Formula & Space group & Functional & Result \\
\hline
RhCaSi & P213, No. 198 & r²SCAN & cell volume 250.2 Å³; number of atoms in the cell 12; volume per atom 20.85 Å³ \\
MgRb2H4 & Pnma, No. 62 & r²SCAN & volume of the unit cell 572.9 Å³; number of formula units Z 4 \\